rhombohedral WNpO6 [R-3] was studied in r2SCAN+U, where its lowest optical vibration equals 110 cm⁻¹.